| formula | space group | case | method | remark | electronic specific-heat coefficient γ [mJ/(mol K²)] |
|---|---|---|---|---|---|
| In1 Rh1 Zr1 | Amm2 | - | PBEsol+DMFT | - | 6.084 |
| Al1 Au1 Ti1(1 1 0) slab | I4mm | 6.2 Å film | PBEsol+DMFT | - | 9.768 |
| VPd3 | Pm-3m | +2.25% uniaxial strain along [111] | PBEsol+DMFT | not the ground state | 73.92 |
| Ga1 Ru1 Sr2 | R3m | +0.75% biaxial strain in the (0001) plane | PBEsol+DMFT | - | 10.768 |